Calculations on CrTaF7 [C2/c] with r²SCAN+U yield a volume of the conventional unit cell of 615.6 Å³ and a number of atoms in the cell of 36.